compound & symmetry & theory & remark & result \\
\hline
WNi3 & P63/mmc & r2SCAN & - & volume of the conventional unit cell (Z = 2) 92.96 Å³; volume per atom 11.62 Å³ \\
Hg3ZnTe4 & Pm & PBEsol & - & volume of the conventional unit cell 262.0 Å³; number of formula units Z 1 \\
LiCuZn$_2$ & P6$_3$/mmc, #194 & PBEsol & - & volume of the conventional unit cell (8 atoms) 114.0 Å³; volume per atom 14.25 Å³ \\
Na2GaBO4 & P-1 & r2SCAN & - & volume of the conventional unit cell 350.4 Å³; number of formula units Z 4 \\
CsCl-type MnV & - & LDA & - & volume of the conventional unit cell 22.23 Å³; number of formula units Z 1 \\
KRuSe$_2$ & R3m, #160 & HSE06 & - & volume of the conventional unit cell (hexagonal axes) 273.8 Å³; number of atoms in the cell 12 \\
YNbFe$_{10}$ & Pmmm, #47 & r2SCAN & - & volume of the conventional unit cell 168.4 Å³; number of atoms in the cell 12; volume per atom 14.03 Å³ \\
ThCu2P2 & P-3m1 & r2SCAN & - & volume of the conventional unit cell 90.30 Å³; number of atoms in the cell 5 \\
ZrHf$_2$N & P4/nmm, #129 & vdW-DF2 & - & volume of the conventional unit cell 147.0 Å³; number of formula units Z 2 \\
PdGe$_3$P$_2$ & P1, #1 & HSE06 & - & volume of the conventional unit cell (12 atoms) 222.1 Å³ \\
CSi$_3$ & R3m, #160 & MACE-MPA-0 (machine-learned potential) & - & volume of the conventional unit cell (hexagonal axes, Z = 3) 176.1 Å³ \\
Y$_2$SnTe$_4$ & Cm, #8 & PBEsol & - & volume of the conventional unit cell (14 atoms) 467.6 Å³; volume per atom 33.40 Å³ \\
Cd$_2$ZnS$_2$Te & P3m1, #156 & vdW-DF-cx & - & volume of the conventional unit cell 156.4 Å³; number of atoms in the cell 6; volume per atom 26.07 Å³ \\
Na2MnSnTe4 & Cm & MACE-MPA-0 (machine-learned potential) & - & volume of the conventional unit cell (16 atoms) 484.1 Å³ \\
Mn$_2$VO$_6$ & P4$_2$/mnm, #136 & r2SCAN+U & - & volume of the conventional unit cell 171.0 Å³; number of formula units Z 2 \\
LaYIrPd & F$\bar{4}$3m, #216 & r2SCAN & - & volume of the conventional unit cell 354.7 Å³; number of atoms in the cell 16 \\
TeAsF & P3m1, #156 & PET-MAD-S 1.6+D3(BJ) (machine-learned potential) & doubtful: it relaxed to a cell whose proportions differ from the given one's by over 8% & volume of the conventional unit cell 61.32 Å³; number of atoms in the cell 3 \\
Mo$_3$Ag & P2/m, #10 & PET-OMat-S (machine-learned potential) & - & volume of the conventional unit cell (Z = 1) 64.82 Å³ \\
NbNiPd & Pmmn, #59 & r2SCAN & - & volume of the conventional unit cell (Z = 4) 171.7 Å³ \\
Ni$_3$Ga$_2$Al & P4/mmm, #123 & PET-OMat-S (machine-learned potential) & - & volume of the conventional unit cell 73.37 Å³; number of atoms in the cell 6 \\
CsCl-type CoSi & Pm-3m & PBEsol & - & volume of the conventional unit cell (2 atoms) 20.86 Å³; volume per atom 10.43 Å³ \\
HgZn$_2$S$_3$ & Imm2, #44 & MACE-MPA-0 (machine-learned potential) & - & volume of the conventional unit cell (Z = 2) 266.5 Å³ \\
IrRh$_3$ & I4/mmm, #139 & PET-OMAD-S (machine-learned potential) & - & volume of the conventional unit cell (8 atoms) 108.9 Å³ \\
ordered Cs$_{0.75}$Li$_{0.25}$Au & Pmmn, #59 & r2SCAN & - & volume of the conventional unit cell (16 atoms) 594.7 Å³ \\
Li$_2$NCl & P$\bar{6}$m2, #187 & PBE & - & volume of the conventional unit cell (Z = 2) 105.7 Å³ \\
CuIn$_{11}$W$_{12}$O$_{48}$ & Fmmm, #69 & r2SCAN+U & - & volume of the conventional unit cell (288 atoms) 3482 Å³ \\
Ni$_2$Zn$_3$ & I4/mmm, #139 & r2SCAN & - & volume of the conventional unit cell 121.0 Å³; number of formula units Z 2; volume per atom 12.10 Å³ \\
HfGeN2 & P4/mmm & RPBE & - & volume of the conventional unit cell 48.77 Å³; number of atoms in the cell 4 \\
InMnGaF6 & P312 & AM05 & - & volume of the conventional unit cell 151.9 Å³; number of formula units Z 1 \\
α-quartz SiO2 & P3221 & non-SCC DFTB (tight binding) & - & volume of the conventional unit cell 110.7 Å³; number of atoms in the cell 9 \\
TlFeO₂ (thallium iron oxide) & P4₂/mnm & r2SCAN+U & - & volume of the conventional unit cell 1039 Å³; number of formula units Z 12 \\
InSiSe & R-3m & r2SCAN+rVV10 & - & volume of the conventional unit cell (hexagonal axes) 471.6 Å³; number of atoms in the cell 18; volume per atom 26.20 Å³ \\